Simulation summary

[r²SCAN] Ca₂B₂O₅ (dicalcium diborate) (No. 2): electron density-of-states effective mass = 0.55 m₀, effective conduction band density of states (300 K) = 1e+19 cm^-3, gap to the next-higher conduction band = 0.75 eV, mh* = 4.3 m₀, density-of-states mass md* for holes = 11 m₀, valence-band effective DOS at 300 K = 8.7e+20 cm^-3
[r²SCAN] ordered Hf₀.₅Zr₀.₅Fe (No. 123): minimum Hf–Fe interatomic distance = 2.73 angstrom, minimum Zr–Fe interatomic distance = 2.74 angstrom